Calculated properties

We ran r²SCAN on Na3Fe2S4 [C2/c] and found that its total magnetic moment is 0.00 μB per formula unit. We ran r²SCAN on Cu3Se2 [P-421m] and found that its total magnetic moment is 0.55 μB per formula unit. We ran LDA on MnRuCoSn [F-43m] (remark: other calculations of this phase find no net moment) and found that its total magnetic moment is 4.06 μB per formula unit. We ran r²SCAN on LuSmO3 [P63cm] (remark: 4f moments left out) and found that its total magnetic moment is 0.00 μB per formula unit. When CoNiS4 [P21/c] is calculated with r²SCAN, the total magnetic moment is 1.00 μB per formula unit. We ran r2SCAN+U+rVV10 on Cu5FeO8 [F-43m] and found that its total magnetic moment is 3.00 μB per formula unit. When Cu3Sr2O4Cl2 [I4/mmm] is calculated with r²SCAN (remark: the magnetic order is undecided), the total magnetic moment is 1.00 μB per formula unit. We ran r²SCAN on lithium aluminum disulfide (LiAlS2) [Pna21] and found that its total magnetic moment is 0.00 μB per formula unit. We ran r2SCAN+rVV10 on Co2GaTaS6 [I-4m2] (remark: the magnetic order is undecided) and found that its total magnetic moment is 0.42 μB per formula unit. We ran r2SCAN+rVV10 on RuFe3S8 [P2/m] and found that its total magnetic moment is 0.00 μB per formula unit. We ran PBEsol+SOC on USbSe [P4/nmm] and found that its total magnetic moment is 2.05 μB per formula unit. When Co5WTi4 [P4/mmm] is calculated with PBEsol (remark: doubtful), the total magnetic moment is 0.21 μB per formula unit.